Simulation summary

Calculations on Y₂ZnSnGe (Pmmn) with r2SCAN meta-GGA yield a bare Drude plasma energy of 2.34 eV, a minimum unscreened plasma energy over polarizations of 2.04 eV, a ħω of the lowest plasmon of 14.02 eV, a solar-weighted absorptance of an optically thick sample of 50 %, a VLT (10 nm film) of 28 % and a spectral width of the indefinite-permittivity range of 0.00 eV.

With r2SCAN with HSE06 band edges, we obtain for F on O's site in Ba(ClO3)2·H2O (C2/c) (site 4e at 0 0.8 0.25) (remark: further charges may be stable) a no. of unpaired electrons for defect charge +1 of 0.00, a no. of unpaired electrons for defect charge 0 of 1 and a no. of unpaired electrons for defect charge -1 of 0.00.